{"formula": "LiCu₃", "sg": "I4/mmm, tetragonal", "xc": "r²SCAN", "density [g/cm^3]": 7.10, "energy relative to competing phases [meV/atom]": 25, "atomisation energy per atom [eV atom⁻¹]": 3.32, "DOS at EF [per eV per atom]": 0.29}